First-principles data

At the GGA-PBEsol level, ordered MnAl₀.₅Ga₀.₅ (P4/mmm) shows a mean atomic volume of 13 Å³ per atom.